Simulation summary

DFT (PBE) predicts that CsLu2CAs [P4mm] has a volume of the conventional unit cell (5 atoms) of 165.9 Å³. DFT (PBE) gives CdScInO4 [R3m] a volume of the unit cell (hexagonal axes, Z = 3) of 297.1 Å³.